Calculations on ordered NaSr0.5Ca0.5Cl3 (space group R3, #146) with r2SCAN+rVV10 yield a Na–Cl nearest-neighbor distance of 2.71 angstrom, a Ca–Cl nearest-neighbor distance of 2.72 angstrom and a Sr–Cl nearest-neighbor distance of 2.85 angstrom.
Calculations on TaK2Cl6 (space group I4/mmm, #139) with r2SCAN+rVV10 yield a Ta–Cl nearest-neighbor distance of 2.36 angstrom and a K–Cl nearest-neighbor distance of 3.43 angstrom.